Hg2SSe in P3m1 by PET-OMat-S (machine-learned potential) → cell volume 115.7 Å³, number of formula units Z 1
PbMn2GeO6 in R3 by r²SCAN+rVV10 → cell volume V (hexagonal axes) 342.3 Å³, number of atoms in the cell 30
Ti2BiSb3 in Fmm2 by r2SCAN → unit cell volume (24 atoms) 535.7 Å³
Y2PtB3C3Bi in R3 by r2SCAN → conventional cell volume (hexagonal axes, 30 atoms) 474.0 Å³
Rb2LaYO4 in P2/m by PBEsol → volume of the conventional unit cell 144.0 Å³, number of atoms in the cell 8
SrAl2 in P6/mmm by PBEsol → volume of the unit cell (3 atoms) 76.71 Å³, volume per atom 25.57 Å³
Cu2SiSSe2 in Cmc21 by MACE-MPA-0 (machine-learned potential) → unit-cell volume (24 atoms) 482.2 Å³
CoFeAlO4 in Imma by PBE+U → volume of the conventional unit cell 291.2 Å³, number of atoms in the cell 28
AlNbSe2Te2 in P-6m2 by rev-vdW-DF2 → volume of the unit cell 143.5 Å³, number of atoms in the cell 6
Li10Ca2O7 in P-3m1 by r2SCAN → cell volume V 175.9 Å³, number of formula units Z 1
GdFe15InSi15O48 in P1 by r²SCAN+U → volume of the unit cell 893.6 Å³, number of formula units Z 1, volume per atom 11.17 Å³
BiAlO2S in P4mm by SevenNet-l3i5 (machine-learned potential) → cell volume (5 atoms) 77.70 Å³, volume per atom 15.54 Å³
Ag2TaNbO6 in R3 by PBE → unit-cell volume (hexagonal axes) 421.0 Å³, number of atoms in the cell 30
Y3Sn4 in Cmcm by PET-MAD-S 1.6 (machine-learned potential) → unit cell volume (Z = 4) 768.0 Å³
CsKAcBiTe4 in P2/m by BEEF-vdW → volume of the conventional unit cell (Z = 1) 351.5 Å³
LaScTe3 in P3m1 by MACE-MPA-0+D3(BJ) (machine-learned potential) (remark: doubtful: it relaxed to a cell whose proportions differ from the given one's by over 8%) → volume of the unit cell (5 atoms) 186.3 Å³